Simulation summary

[r²SCAN] Na4PbGe2S6 [C2], at 300 K: frequency below which heat is carried (50%) = 33 cm-1, frequency below which heat is carried (90%) = 156 cm-1
[r²SCAN+U] NaMnCrF6 [P321], at 600 K: frequency below which heat is carried (50%) = 45 cm-1, frequency below which heat is carried (90%) = 140 cm-1
[r²SCAN] hexagonal Y2O2S [P-3m1], at 300 K: frequency below which heat is carried (50%) = 78 cm-1, frequency below which heat is carried (90%) = 186 cm-1
[r²SCAN] calcium indium tin oxide CaIn2SnO6 [R3], at 300 K: frequency below which heat is carried (50%) = 60 cm-1, frequency below which heat is carried (90%) = 138 cm-1
[r²SCAN+rVV10] cesium gadolinium sulfide CsGdS2 [P6_3/mmc], at 600 K: frequency below which heat is carried (50%) = 50 cm-1, frequency below which heat is carried (90%) = 106 cm-1
[r²SCAN+rVV10] rhombohedral bismuth iodide, at 300 K: frequency below which heat is carried (50%) = 19 cm-1, frequency below which heat is carried (90%) = 50 cm-1
[r²SCAN] Ti(SeO3)2 [P21/c], at 300 K: frequency below which heat is carried (50%) = 76 cm-1, frequency below which heat is carried (90%) = 359 cm-1
[r²SCAN] lanthanum gold oxide LaAuO3 [P2_1/m], at 300 K: frequency below which heat is carried (50%) = 49 cm-1, frequency below which heat is carried (90%) = 144 cm-1
[r²SCAN] TiSi2O6 [C2/c], at 300 K: frequency below which heat is carried (50%) = 93 cm-1, frequency below which heat is carried (90%) = 286 cm-1
[r²SCAN+U] CrGeSbO6 [P4_2nm], at 300 K: frequency below which heat is carried (50%) = 97 cm-1, frequency below which heat is carried (90%) = 221 cm-1
[r²SCAN] niobium phosphide [I4_1md], at 600 K: frequency below which heat is carried (50%) = 108 cm-1, frequency below which heat is carried (90%) = 202 cm-1
[r²SCAN+rVV10] hafnium tritelluride [P2_1/m], at 300 K: frequency below which heat is carried (50%) = 40 cm-1, frequency below which heat is carried (90%) = 93 cm-1